DFT results

We ran r²SCAN+rVV10 on Gd2SnI2 (P-3m1) and found that its 5p-projected electron count per Sn site in the occupied bands is 3.2, its centroid of the occupied Sn 5p PDOS (E_VBM = 0) is -1.25 eV, its 5p-projected electron count per I site in the occupied bands is 5.3 and its centroid of the occupied I 5p PDOS (E_VBM = 0) is -3.84 eV.